With r2SCAN with HSE06 band edges, we obtain for interstitial O in SrCa(CO3)2 (Pmc21) a transition level above valence band (0/-1) of 2.49 eV, a transition level below conduction band (0/-1) of 4.29 eV, a transition level above valence band (-1/-2) of 2.68 eV and a transition level below conduction band (-1/-2) of 4.10 eV. Calculations on Ca4GdO(BO3)3 (Cm) with r2SCAN and HSE06 yield an elastic constant (C44) of 28.9 GPa, an elastic constant (C55) of 45.3 GPa, an elastic constant (C66) of 53.1 GPa, an elastic constant (C15) of 2.7 GPa, an elastic constant (C25) of -0.1 GPa and an elastic constant (C35) of 4.6 GPa. With HSE06, we obtain for trigonal Mg3 Se5 Te1 Zn3 (P3m1) a computed band gap of 1.77 eV. Calculations on orthorhombic B1 Ge1 La2 Rh6 (Pmmn) with r2SCAN yield a mean Bader charge (La) of 1.56 e, a mean Bader charge (Rh) of -0.55 e, a mean Bader charge (Ge) of 0.10 e and a mean Bader charge (B) of 0.06 e. With r2SCAN+rVV10, we obtain for a film of ZrTe(101̄0) on ZrCoBi(100) (remark: this method failed a lab check: work of separation) a work of separation of 1.43 J/m². With r2SCAN, we obtain for orthorhombic Ru5 V1 Zr6 (Immm) a states at the Fermi level of 0.34 per eV per atom. Calculations on hexagonal H2 I4 Tb1 Y1 (P6̄m2) with r2SCAN+rVV10 yield a mean electron effective mass of 0.84 electron masses. Calculations on orthorhombic Ba1 Pd1 Sb2 (Cmcm) with r2SCAN+rVV10 yield a shear modulus of 27.6 GPa, a Young's modulus of 72.3 GPa, a Poisson ratio of 0.31, a density of 7.23 g/cm³, a hydrostatic bulk modulus of 62.9 GPa and a universal anisotropy index of 0.09. With r2SCAN, we obtain for tetragonal Au8 Sc2 Ti1 Zr1 (I4/mmm) (remark: without LO-TO splitting) a highest zone-center phonon frequency of 242 cm⁻¹. Calculations on CrCm6Si2S14 (P3) with r2SCAN yield a largest spin moment within a sphere of 6.70 μB. Calculations on YAgCdCl6 (P-31c) with r2SCAN+rVV10 yield an energy above hull of 22 meV/atom, a cohesive energy of 3.66 eV/atom and a density of 3.79 g/cm³. With r2SCAN+U, we obtain for tetragonal Cs2 F6 Mn1 Na1 (I4/mmm) a magnetisation of 0.28 T. Measurements on ZnSe (F-43m) find a zone-centre LO phonon of 252 cm⁻¹ (cubic, bulk). With r2SCAN, we obtain for zinc-blende ZnSe (F-43m) a strongest infrared line of 204 cm-1, a strongest infrared line's intensity of 345 km/mol, a total infrared intensity of 345 km/mol and a highest polar longitudinal frequency of 248 cm-1. Calculations on orthorhombic Ni1 Ru1 Sc1 Zn1 (Pmmm) with r2SCAN yield an elastic constant (C11) of 221 GPa, an elastic constant (C12) of 112 GPa, an elastic constant (C13) of 138 GPa, an elastic constant (C22) of 247 GPa, an elastic constant (C23) of 103 GPa and an elastic constant (C33) of 233 GPa. Calculations on orthorhombic Ca2 La1 Ru1 (Pnma) with r2SCAN yield a nearest neighbours (La–Ru) of 2.37 Å and a nearest neighbours (Ca–Ru) of 3.18 Å. Calculations on orthorhombic Ag2 Ba1 Sb1 Te4 (I222) with r2SCAN+rVV10 yield a formation energy of -0.50 eV per atom. With r2SCAN, we obtain for Zr2AlSi (P21/m) a bulk modulus of 128 GPa. Calculations on the Te 3d5/2 core level of Ga2Te5 (I4/m) with HSE06 yield a binding energy from the valence band top of 569.11 eV. Calculations on tetragonal Cu2 Nb1 Sn4 Zr1 (P4mm) with r2SCAN yield a resistivity times mean free path along worst axis of 76.6 ×10⁻¹⁶ Ω m². With r2SCAN+U+rVV10, we obtain for monoclinic Co2 Mg1 Mn4 O12 (C2) a hole mass (along a) of 3.1 m_e and a hole mass (along b) of 3.2 m_e. Calculations on tetragonal Mo5 Ta2 (I4/mmm) with EAM (force field) (remark: without LO-TO splitting) yield a highest zone-center phonon frequency of 233 cm⁻¹. Calculations on trigonal Cl6 Mg1 Rb1 Rh1 (P312) with r2SCAN+rVV10 yield an electrons per atom (filled shells, Rb 4p) of 6.0, a band centre from the valence band top (filled shells, Rb 4p) of -9.45 eV, an electrons per atom (filled shells, Rh 4d) of 7.6, a band centre from the valence band top (filled shells, Rh 4d) of -1.93 eV, an electrons per atom (filled shells, Cl 3p) of 5.5 and a band centre from the valence band top (filled shells, Cl 3p) of -2.50 eV. With r2SCAN with HSE06 band edges, we obtain for interstitial H in rock-salt ScN (Fm-3m) a transition level above valence band (+1/0) of 0.92 eV and a transition level below conduction band (+1/0) of 0.00 eV. With r2SCAN+rVV10, we obtain for a film of LiI(110) on TiO₂(101) [I4₁/amd] a work of separation of 0.449 J/m², a shortest distance across of 1.95 Å and an interface dipole of 0.266 eV. With r2SCAN+rVV10, we obtain for monoclinic As1 Bi2 N1 Sr6 (P2₁/c) a bulk modulus of 39 GPa. With r2SCAN, we obtain for monoclinic Cr5 Se8 (C2/m) an elastic constant (C44) of 39.6 GPa, an elastic constant (C55) of 34.8 GPa, an elastic constant (C66) of 35.7 GPa, an elastic constant (C15) of 0.7 GPa, an elastic constant (C25) of -4.3 GPa and an elastic constant (C35) of 6.3 GPa. With r2SCAN, we obtain for orthorhombic Er1 Ga1 Ni1 (Pnma) a shear modulus of 31.2 GPa, a Young's modulus of 85.1 GPa, a Poisson ratio of 0.36, a density of 9.51 g/cm³, a hydrostatic bulk modulus of 104 GPa and a universal anisotropy index of 1.4. With PET-MAD-S 1.6 (machine-learned potential), we obtain for tetragonal Cu1 Ga1 Mg4 (I422) (biaxial ε∥ = -3%, (100) plane) (remark: without LO-TO splitting) a highest zone-center phonon frequency of 286 cm⁻¹. With PBEsol, we obtain for the (111) surface of Cs2ThCl6 (Fm-3m) (12.3 Å film) a surface ionization energy of 7.10 eV. Calculations on orthorhombic B6 Ir1 Re1 W1 (Ama2) with time-dependent r2SCAN yield a main peak of electron energy loss by TDDFT of 26.9 eV. Calculations on n-type carriers in orthorhombic H3 K1 Mg1 N2 (Pnma) with r2SCAN+SOC yield a Seebeck coefficient at 600 K (doping 1e+18 per cm³) of -474 μV/K, a Seebeck coefficient at 600 K (doping 1e+19 per cm³) of -279 μV/K and a Seebeck coefficient at 600 K (doping 1e+20 per cm³) of -111 μV/K. With r2SCAN with HSE06 band edges, we obtain for Si on B's site in KNa2BO3 (Pmmn) (in the growth that favours it most) a formation energy with Fermi level at valence band top (charge +1) of -0.56 eV, a formation energy with Fermi level at valence band top (charge 0) of 1.79 eV and a formation energy with Fermi level at valence band top (charge -1) of 5.73 eV.